Simulation summary

hexagonal Zr5FeSb3 (space group P63/mcm, No. 193), Bi at the Sb position (Bi_Sb), 1 in 12; PBEsol+DMFT; largest instantaneous d-shell magnetic moment: 1.977 μ_B